DFT results

LuGdBa3S6 (R-3c); r2SCAN+rVV10; volume of the unit cell (hexagonal axes, 66 atoms) 1792 Å³; volume per atom 27.15 Å³
NaCl-type potassium bromide; DFT-PBEsol; cell volume (Z = 4) 278.2 Å³
Nb8C (P2_1/m); DFT-r2SCAN; conventional cell volume 1206 Å³; number of atoms in the cell 72; volume per atom 16.75 Å³
Cs2Sr2Co2O7 (P-31m); r2SCAN+U; volume of the conventional unit cell (13 atoms) 225.6 Å³
YSn2Bi (P4/mmm); r2SCAN+rVV10; unit-cell volume 108.3 Å³; number of formula units Z 1; volume per atom 27.07 Å³
PtCuZn4 (C2/m); PET-OMAD-S (machine-learned potential); conventional cell volume 160.1 Å³; number of formula units Z 2
CdZn2Ge3As6 (C2); DFT-r2SCAN; unit cell volume 563.0 Å³; number of formula units Z 2
zinc-blende gallium antimonide; DFT-PBE; unit cell volume 243.4 Å³; number of formula units Z 4; volume per atom 30.43 Å³
LiAlS2 (lithium aluminum disulfide) (Pmmm); DFT-PBEsol; unit cell volume 84.01 Å³; number of formula units Z 1
tausonite (STO); r2SCAN+D4; cell volume (5 atoms) 59.30 Å³
GaIn3P3Sb (R3m); DFT-PBEsol; conventional cell volume (hexagonal axes) 626.9 Å³; number of formula units Z 3
GaCuGeS4 (I-4); r2SCAN+rVV10; cell volume (Z = 2) 276.8 Å³